DFT results

| formula | symmetry | theory | result |
|---|---|---|---|
| orthorhombic SrCaPdGa | Amm2, #38 | DFT (LDA) | cell volume (Z = 2) 202.1 Å³; volume per atom 25.26 Å³ |
| hexagonal KCuTe | P6$_3$/mmc, #194 | r2SCAN+rVV10 | cell volume V 167.6 Å³; number of formula units Z 2 |
| CS2 | Pnma | BEEF-vdW | cell volume (Z = 4) 381.6 Å³ |
| trigonal BaPb$_2$Cl$_6$ | P$\bar{3}$1m, #162 | r2SCAN+rVV10 | unit cell volume 306.4 Å³; number of formula units Z 1 |
| omeiite (OsAs2) | Pnnm | DFT-r2SCAN | volume of the conventional unit cell 102.5 Å³; number of atoms in the cell 6 |
| orthorhombic Sc$_2$Ni$_3$ | Immm, #71 | DFT-r2SCAN | unit-cell volume (10 atoms) 148.9 Å³; volume per atom 14.89 Å³ |
| Ga3AlAsSbP2 | Pmm2 | PET-MAD-S 1.6 (machine-learned potential) | unit cell volume 183.2 Å³; number of atoms in the cell 8 |
| double perovskite Lu$_2$NiMnO$_6$ | - | r2SCAN+U | cell volume V (Z = 2) 210.6 Å³; volume per atom 10.53 Å³ |
| trigonal Te | - | PBE+D3+SOC | cell volume V 101.7 Å³; number of atoms in the cell 3 |
| B2 LuAu | Pm-3m | LAK | cell volume 44.50 Å³; number of formula units Z 1 |
| 2H-AgInO2 | P63/mmc | DFT-PBEsol | volume of the conventional unit cell 117.2 Å³; number of atoms in the cell 8 |
| rhombohedral CaLa$_2$Si$_2$S$_2$ | R$\bar{3}$m, #166 | DFT-r2SCAN | volume of the conventional unit cell (hexagonal axes, 42 atoms) 981.5 Å³; volume per atom 23.37 Å³ |